crystal, symmetry, method, remark, result
Ba3Ag2P4, "C2/m, #12", r²SCAN, -, unit cell volume (Z = 2) 456.4 Å³; volume per atom 25.36 Å³
ordered Mo0.25W0.75S2, "Imm2, #44", MACE-MPA-0+D3(BJ) (machine-learned potential), -, volume of the conventional unit cell (24 atoms) 431.0 Å³
SnSi, "Cm, #8", PBEsol, doubtful: it relaxed to a cell whose proportions differ from the given one's by over 8%, unit cell volume 320.5 Å³; number of formula units Z 6; volume per atom 26.71 Å³
AuHf2Ti9O24, "P2, #3", HSE06, -, unit cell volume (72 atoms) 764.6 Å³; volume per atom 10.62 Å³
chalcostibite-type copper antimony diselenide, -, PET-OMAD-S (machine-learned potential), -, unit cell volume 368.7 Å³; number of formula units Z 4
Au3Bi, "Pmmn, #59", HISS, -, volume of the conventional unit cell 165.8 Å³; number of formula units Z 2; volume per atom 20.72 Å³
Pb2TiZrO6, "P4mm, #99", PBEsol, -, unit-cell volume 134.2 Å³; number of atoms in the cell 10
Ba2MgPuS5, "Cmc2_1, #36", r2SCAN+rVV10, -, volume of the conventional unit cell (Z = 4) 946.8 Å³
ordered Ta0.5Nb0.5C, "P4/mmm, #123", LDA, -, cell volume V 43.38 Å³; number of atoms in the cell 4
InB2, "P6/mmm, #191", PBEsol, -, volume of the conventional unit cell (3 atoms) 34.21 Å³; volume per atom 11.40 Å³
Zn4Se2STe, "Pm, #6", rVV10, -, cell volume (8 atoms) 189.4 Å³
NaSc3HgSb2As2, "Cmm2, #35", PBE, -, unit cell volume 548.6 Å³; number of formula units Z 2